orthorhombic Sr3Pt4Zn4 [No. 71] | DFT (r2SCAN) | plasma frequency 3.92 eV | Fermi velocity v_F (rms) 5.89 ×10⁵ m/s | ρλ 20.1 ×10⁻¹⁶ Ω m² | ω_p,min 3.56 eV | largest principal plasma frequency 4.50 eV | best-axis ρλ 15.8 ×10⁻¹⁶ Ω m²
triclinic C4H6Cl4N2Te [No. 2] | r2SCAN with spin–orbit coupling | r2SCAN gap with SOC 3.39 eV